crystal	space group	theory	formation energy per atom [eV per atom]
trigonal IrPdNiO6	P-31c	r2SCAN+U	-0.8
cubic ordered Mg0.75Zn0.25O	P-43m	r2SCAN meta-GGA	-2.5